## Ca2In in Pnma, (101) surface
DFT-r2SCAN results
surface energy: 0.72 J/m²

## AlGaInSb₃(010) in Imm2, no. 44
r2SCAN+rVV10 results
surface energy: 0.65 J/m²